First-principles data

CrHfTe4 (P2/m); r2SCAN+rVV10; barrier to sliding: 2.93 meV/Å²; barrier to sliding, at the harder gap if there are two: 2.93 meV/Å²